Computed values

formula; symmetry; case; theory; remark; surface energy γ [J/m^2]
Ca1 Pb2 Sn1 Te4(201) surface; P4/mmm; -; r2SCAN+rVV10; -; 0.5
In2 P1 Sb1(010) surface; P2_1/m; 11.0 Å film; LDA; doubtful: it includes the strain energy of another functional's geometry; 0.6